| Compound | Space group | Functional | DOS at the Fermi level [per eV per atom] |
|---|---|---|---|
| SrCaAu2P2 | P-3m1 | r2SCAN | 0.045 |
| Ti<sub>3</sub>VN<sub>4</sub> | #221 | r2SCAN | 0.29 |
| Hf<sub>6</sub>C<sub>4</sub>As | #63 | r2SCAN | 0.15 |
| Sc6AlBi2 | P-62m | r2SCAN | 0.69 |
| Fe<sub>4</sub>Te<sub>3</sub>Se | #44 | r²SCAN+rVV10 | 0.11 |
| K<sub>2</sub>LiMnCl<sub>6</sub> | #164 | r²SCAN+U+rVV10 | 0.24 |
| SrAgF6 | R-3m | r2SCAN | 0.25 |
| TaNi<sub>3</sub>Zn<sub>2</sub> | #123 | r2SCAN | 0.51 |
| Sc2ZrSnN | P4/mmm | r2SCAN | 0.83 |
| La<sub>3</sub>Y<sub>2</sub>Sc | #65 | r2SCAN | 1.30 |
| YTi2In4 | I4/mmm | r2SCAN | 0.53 |
| Ir<sub>6</sub>Zn<sub>5</sub>Sn | #71 | r2SCAN | 0.28 |
| V<sub>2</sub>FeCo | #123 | r2SCAN | 0.85 |
| RhZn<sub>6</sub> | #65 | r2SCAN | 0.34 |
| Hf<sub>2</sub>RhIr | #63 | r2SCAN | 0.33 |
| Ga<sub>3</sub>Al<sub>4</sub> | #71 | r2SCAN | 0.37 |
| YZnGa5 | P4/mmm | r2SCAN | 0.30 |
| La<sub>2</sub>AgAu<sub>4</sub>Ge<sub>3</sub> | #115 | r2SCAN | 0.48 |
| Ca<sub>4</sub>Bi<sub>3</sub> | #220 | r²SCAN+rVV10 | 0.71 |
| CaIrZnSn | Cmc21 | r2SCAN | 0.42 |
| SrIrPtAl<sub>2</sub> | #129 | r2SCAN | 0.37 |
| NbFeIrPt | #119 | r2SCAN | 0.51 |
| SrPt<sub>3</sub>Ge<sub>2</sub> | #194 | r2SCAN | 0.37 |
| LaZn | Pnma | r2SCAN | 0.65 |